DFT (r2SCAN) predicts that GaPt₅Ni₂Y₂ (P4/mbm, tetragonal) has a principal EFG component Vzz at the Ga site of -2.05 ×10²¹ V/m², a ηQ(Ga) of 0.00, a Ga quadrupolar coupling magnitude of 8.46 MHz and a highest Ga NQR frequency of 4.23 MHz.
DFT (r2SCAN) gives ZnLa₆Ge₂S₁₄ (P3, trigonal) a principal EFG component Vzz at the Zn site of 0.56 ×10²¹ V/m², a ηQ(Zn) of 0.00, a Zn quadrupolar coupling magnitude of 1.65 MHz and a highest Zn NQR frequency of 0.496 MHz.
r²SCAN+rVV10 predicts that Tl₂GeBrCl₃ (I4mm, tetragonal) has a principal EFG component Vzz at the Ge site of -0.176 ×10²¹ V/m², a ηQ(Ge) of 0.00, a Ge quadrupolar coupling magnitude of 0.833 MHz, a highest Ge NQR frequency of 0.139 MHz, a principal EFG component Vzz at the Br site of 10.3 ×10²¹ V/m² and a ηQ(Br) of 0.00.
r²SCAN+rVV10 predicts that Ac₃CeCs₃Te₈ (R3̄m, rhombohedral) has a principal EFG component Vzz at the Cs site of -6.94 ×10²¹ V/m², a ηQ(Cs) of 0.19, a Cs quadrupolar coupling magnitude of 0.575 MHz, a highest Cs NQR frequency of 0.123 MHz, a principal EFG component Vzz at the Ce site of 3.04 ×10²¹ V/m² and a ηQ(Ce) of 0.00.
DFT (r2SCAN) predicts that LaAu(CO3)2 (C2/c) has a principal EFG component Vzz at the La site of -15.0 ×10²¹ V/m², a ηQ(La) of 0.60, a La quadrupolar coupling magnitude of 74.8 MHz, a highest La NQR frequency of 15.4 MHz and a ηQ(C) of 0.32.
DFT (r2SCAN) predicts that Pt₅Pd₂Fe (I4/mmm, tetragonal) has a principal EFG component Vzz at the Fe site of -1.20 ×10²¹ V/m², a ηQ(Fe) of 0.00 and a ηQ(Pd) of 0.00.
r²SCAN+rVV10 gives HfCs₄S₄ (I4̄2m, tetragonal) a principal EFG component Vzz at the Cs site of 6.23 ×10²¹ V/m², a ηQ(Cs) of 0.21, a Cs quadrupolar coupling magnitude of 0.517 MHz, a highest Cs NQR frequency of 0.110 MHz, a principal EFG component Vzz at the Hf site of -1.55 ×10²¹ V/m² and a ηQ(Hf) of 0.00.
r²SCAN+U gives V₂Al₂O₇ (C2/c, monoclinic) a principal EFG component Vzz at the Al site of -1.09 ×10²¹ V/m², a ηQ(Al) of 0.71, an Al quadrupolar coupling magnitude of 3.86 MHz, a highest Al NQR frequency of 1.07 MHz, a principal EFG component Vzz at the V site of 5.44 ×10²¹ V/m² and a ηQ(V) of 0.59.
r²SCAN+rVV10 predicts that Fr3P (P63/mmc) has a principal EFG component Vzz at the P site of 0.30 ×10²¹ V/m² and a ηQ(P) of 0.00.
DFT (r2SCAN) predicts that ZnAgLa₂ (Pmm2, orthorhombic) has a principal EFG component Vzz at the Ag site of 3.73 ×10²¹ V/m², a ηQ(Ag) of 0.24, a principal EFG component Vzz at the Zn site of 1.67 ×10²¹ V/m², a ηQ(Zn) of 0.72, a Zn quadrupolar coupling magnitude of 4.92 MHz and a highest Zn NQR frequency of 1.36 MHz.
r²SCAN+rVV10 gives C₁₄H₈CdN₄O₄ (P2₁/c, monoclinic) a principal EFG component Vzz at the Cd site of -8.93 ×10²¹ V/m² and a ηQ(Cd) of 0.93.
DFT (r2SCAN) predicts that Ru₃MoNb₄ (Pmmm, orthorhombic) has a principal EFG component Vzz at the Mo site of -7.66 ×10²¹ V/m², a ηQ(Mo) of 0.02, a Mo quadrupolar coupling magnitude of 4.07 MHz and a highest Mo NQR frequency of 1.22 MHz.
DFT (r2SCAN) predicts that KSeO₂Cl (P2₁/m, monoclinic) has a principal EFG component Vzz at the Cl site of 14.0 ×10²¹ V/m², a ηQ(Cl) of 0.07, a Cl quadrupolar coupling magnitude of 27.7 MHz, a highest Cl NQR frequency of 13.9 MHz, a principal EFG component Vzz at the O site of 11.6 ×10²¹ V/m² and a ηQ(O) of 0.81.
DFT (r2SCAN) predicts that MgCaK₂H₆ (Fm3̄m, cubic) has a principal EFG component Vzz at the K site of 0.00 ×10²¹ V/m², a principal EFG component Vzz at the Ca site of 0.00 ×10²¹ V/m², a principal EFG component Vzz at the Mg site of 0.00 ×10²¹ V/m², a principal EFG component Vzz at the H site of 0.51 ×10²¹ V/m², a ηQ(H) of 0.00 and a H quadrupolar coupling magnitude of 0.035 MHz.
DFT (r2SCAN) predicts that CuPdTi₄ (Cmmm, orthorhombic) has a principal EFG component Vzz at the Pd site of -5.36 ×10²¹ V/m², a ηQ(Pd) of 0.07, a Pd quadrupolar coupling magnitude of 85.6 MHz, a highest Pd NQR frequency of 25.7 MHz, a principal EFG component Vzz at the Cu site of -3.72 ×10²¹ V/m² and a ηQ(Cu) of 0.05.
DFT (r2SCAN) predicts that BiAg₅O₄ (P2₁/c, monoclinic) has a principal EFG component Vzz at the Bi site of -26.9 ×10²¹ V/m², a ηQ(Bi) of 0.35, a Bi quadrupolar coupling magnitude of 274 MHz and a highest Bi NQR frequency of 45.3 MHz.
r²SCAN+U gives VZnNaF₆ (P3̄1c, trigonal) a principal EFG component Vzz at the Na site of -0.061 ×10²¹ V/m², a ηQ(Na) of 0.00, a Na quadrupolar coupling magnitude of 0.153 MHz, a highest Na NQR frequency of 0.076 MHz, a principal EFG component Vzz at the Zn site of 2.19 ×10²¹ V/m² and a ηQ(Zn) of 0.00.
r²SCAN+rVV10 gives Sn₂Hg₃Cs₂S₈ (P1̄, triclinic) a principal EFG component Vzz at the Cs site of -2.26 ×10²¹ V/m², a ηQ(Cs) of 0.24, a Cs quadrupolar coupling magnitude of 0.188 MHz, a highest Cs NQR frequency of 0.040 MHz, a principal EFG component Vzz at the Sn site of 4.85 ×10²¹ V/m² and a ηQ(Sn) of 0.76.
DFT (r2SCAN) predicts that Pd₃Mg₂Sc₃ (P6₃/mcm, hexagonal) has a principal EFG component Vzz at the Sc site of 1.29 ×10²¹ V/m², a ηQ(Sc) of 0.79, a Sc quadrupolar coupling magnitude of 6.87 MHz, a highest Sc NQR frequency of 1.37 MHz, a principal EFG component Vzz at the Mg site of 0.20 ×10²¹ V/m² and a ηQ(Mg) of 0.00.
DFT (r2SCAN) predicts that Fe₂CrV₃ (Cmmm, orthorhombic) has a principal EFG component Vzz at the Cr site of 0.92 ×10²¹ V/m², a ηQ(Cr) of 0.27, a Cr quadrupolar coupling magnitude of 3.32 MHz and a highest Cr NQR frequency of 1.68 MHz.
r²SCAN+rVV10 gives RuLa₅Te₄ (I4/m, tetragonal) a principal EFG component Vzz at the Ru site of -31.9 ×10²¹ V/m², a ηQ(Ru) of 0.00, a Ru quadrupolar coupling magnitude of 354 MHz, a highest Ru NQR frequency of 106 MHz, a principal EFG component Vzz at the Te site of -5.72 ×10²¹ V/m² and a ηQ(Te) of 0.57.
DFT (r2SCAN) gives Ga₃NiSc₂ (Cm, monoclinic) a principal EFG component Vzz at the Ni site of -2.17 ×10²¹ V/m², a ηQ(Ni) of 0.80, a Ni quadrupolar coupling magnitude of 8.51 MHz and a highest Ni NQR frequency of 4.68 MHz.
r²SCAN+U+rVV10 predicts that Re₂CoO₈ (P3̄m1, trigonal) has a principal EFG component Vzz at the Co site of 10.3 ×10²¹ V/m², a ηQ(Co) of 0.00, a Co quadrupolar coupling magnitude of 105 MHz, a highest Co NQR frequency of 22.4 MHz, a principal EFG component Vzz at the Re site of 3.27 ×10²¹ V/m² and a ηQ(Re) of 0.00.
DFT (r2SCAN) predicts that IrNi₂Sb₆ (P3̄1m, trigonal) has a principal EFG component Vzz at the Ni site of 1.14 ×10²¹ V/m², a ηQ(Ni) of 0.00, a Ni quadrupolar coupling magnitude of 4.48 MHz, a highest Ni NQR frequency of 2.24 MHz, a principal EFG component Vzz at the Sb site of 20.2 ×10²¹ V/m² and a ηQ(Sb) of 0.29.
r²SCAN+rVV10 predicts that Ba₈SbAs₃Br₄ (R3̄m, rhombohedral) has a principal EFG component Vzz at the Sb site of 5.20 ×10²¹ V/m², a ηQ(Sb) of 0.00, a Sb quadrupolar coupling magnitude of 68.3 MHz, a highest Sb NQR frequency of 20.5 MHz, a principal EFG component Vzz at the As site of 3.27 ×10²¹ V/m² and a ηQ(As) of 0.31.
r²SCAN+U gives MnV3(PO4)6 (P1) a principal EFG component Vzz at the Mn site of -0.64 ×10²¹ V/m², a ηQ(Mn) of 0.28, a Mn quadrupolar coupling magnitude of 5.14 MHz and a highest Mn NQR frequency of 1.52 MHz.
DFT (r2SCAN) predicts that Ga₂Ag₃Ca (P6/mmm, hexagonal) has a principal EFG component Vzz at the Ga site of -6.23 ×10²¹ V/m², a ηQ(Ga) of 0.00, a Ga quadrupolar coupling magnitude of 25.8 MHz and a highest Ga NQR frequency of 12.9 MHz.
r²SCAN+rVV10 gives KLi3Pa2Se6 (C2/m) a principal EFG component Vzz at the K site of -1.27 ×10²¹ V/m², a ηQ(K) of 0.50, a K quadrupolar coupling magnitude of 1.85 MHz and a highest K NQR frequency of 0.964 MHz.
DFT (r2SCAN) predicts that Ni₁₂CrSi₃ (P4/mmm, tetragonal) has a principal EFG component Vzz at the Cr site of 2.17 ×10²¹ V/m², a ηQ(Cr) of 0.00, a Cr quadrupolar coupling magnitude of 7.87 MHz and a highest Cr NQR frequency of 3.94 MHz.
r²SCAN+U predicts that Ti₂FeKO₆ (C2/c, monoclinic) has a principal EFG component Vzz at the K site of 2.45 ×10²¹ V/m², a ηQ(K) of 0.24, a K quadrupolar coupling magnitude of 3.57 MHz, a highest K NQR frequency of 1.80 MHz, a principal EFG component Vzz at the Fe site of -2.50 ×10²¹ V/m² and a ηQ(Fe) of 0.92.
DFT (r2SCAN) gives NaLiCu2F8 (I422) a principal EFG component Vzz at the Na site of 0.48 ×10²¹ V/m², a ηQ(Na) of 0.00, a Na quadrupolar coupling magnitude of 1.21 MHz, a highest Na NQR frequency of 0.605 MHz, a principal EFG component Vzz at the Li site of 0.021 ×10²¹ V/m² and a ηQ(Li) of 0.00.
DFT (r2SCAN) predicts that GaZnHfMg (Pmmm, orthorhombic) has a principal EFG component Vzz at the Ga site of 9.36 ×10²¹ V/m², a ηQ(Ga) of 0.42, a Ga quadrupolar coupling magnitude of 38.7 MHz and a highest Ga NQR frequency of 19.9 MHz.